{"formula": "niobium arsenide (NbAs)", "sg": "I4₁md", "case": "(101) face, top layer As, then Nb", "xc": "r2SCAN meta-GGA", "vacuum work function [eV]": 4.90}
{"formula": "Bi1 Cu1", "case": "Sb_Bi (11-fold site) in a sheet, 1 in 16", "xc": "vdW-DF3-opt1", "vacuum work function [eV]": 3.98}